First-principles data

We ran r²SCAN+rVV10 on Ba6As2NSe (#14) and found that its heat of formation is -1.28 eV per atom.

When Pb2ZnSSe2 (#44) is calculated with r2SCAN, the heat of formation is -0.58 eV per atom.

We ran r2SCAN on Sm5NiBi2 (#140) and found that its heat of formation is -0.65 eV per atom.

When La2AgIn7 (#99) is calculated with r2SCAN, the heat of formation is -0.43 eV per atom.

We ran r²SCAN+rVV10 on Ba4SbI5 (#12) (remark: doubtful: it includes the strain energy of another functional's geometry) and found that its heat of formation is -2.07 eV per atom.

We ran rev-vdW-DF2 on TiCo4Ni (#216) and found that its heat of formation is -0.12 eV per atom.

When KNa2P (#225) is calculated with RPA@r²SCAN (remark: doubtful: it includes the strain energy of another functional's geometry), the heat of formation is -0.42 eV per atom.

We ran r²SCAN+U on a random alloy of In2V0.75Ti0.25O5 (Pna21) and found that its heat of formation is -2.21 eV per atom.

When Sc5In4Tl (#123) is calculated with PBEsol, the heat of formation is -0.47 eV per atom.

We ran LAK on HfAu (#129) and found that its heat of formation is -0.52 eV per atom.

When HfNb5B4 (#83) is calculated with LDA (remark: doubtful: it includes the strain energy of another functional's geometry), the heat of formation is -0.63 eV per atom.

We ran OFR2 on Pb2ScBiSn2O9 (#65) (remark: doubtful: it includes the strain energy of another functional's geometry) and found that its heat of formation is -1.72 eV per atom.